First-principles data

Calculations on the O 1s core level of Hf3TiO8 in I-42m with hybrid DFT (HSE06) yield a binding energy with respect to the top of the valence band of 526.50 eV.

Calculations on the yttrium 3d5/2 core state in YAP (yttrium orthoaluminate) with hybrid DFT (HSE06) yield a binding energy with respect to the top of the valence band of 153.34 eV.

Calculations on the aluminum 2p core state in sodalite-type tetracalcium trialuminate (reference: aluminium, in space group 225) with DFT (r2SCAN) yield a binding energy with respect to the top of the valence band of 70.92 eV, a binding energy shift ΔEB of -1.78 eV, an initial-state contribution to the core-level shift of -4.54 eV and a core-hole screening contribution to the binding energy shift of 2.76 eV.

With hybrid DFT (HSE06), we obtain for the Lu 4d5/2 core level of LaLuO3 in Pnma a binding energy with respect to the top of the valence band of 187.25 eV.

With hybrid DFT (HSE06), we obtain for the Ge 3d5/2 core level of MgGeAs2 in I-42d a binding energy with respect to the top of the valence band of 29.13 eV.

Calculations on the cadmium 3d core state in wurtz-stannite AgCd₂GaS₄ (reference: cadmium, in space group 194) with DFT (r2SCAN) yield a binding energy with respect to the top of the valence band of 404.35 eV, a binding energy shift ΔEB of -0.85 eV, an initial-state contribution to the core-level shift of -1.98 eV and a core-hole screening contribution to the binding energy shift of 1.13 eV.

Calculations on the boron 1s core state in orthorhombic SrGaO(BO₃) in No. 56 with hybrid DFT (HSE06) yield a binding energy with respect to the top of the valence band of 188.00 eV.

Calculations on the antimony 3d5/2 core state in orthorhombic Y₃SbO₇ in No. 63 with hybrid DFT (HSE06) yield a binding energy with respect to the top of the valence band of 525.06 eV.